DFT results

In4PAsSb2 in R3m; LDA; volume of the unit cell (hexagonal axes): 717.8 Å³; number of formula units Z: 3